Compound & Symmetry & Method & Result \\
\hline
monoclinic HfO2 & No. 14 & r2SCAN & self-trapped electron level depth 0.77 eV; electron self-trapping energy 0.08 eV; energy gain from electron self-localization on a metal or metalloid atom 0.08 eV \\
La4Ti5Te3O24 & No. 1 & r2SCAN & self-trapped electron level depth 2.14 eV; electron self-trapping energy 0.74 eV \\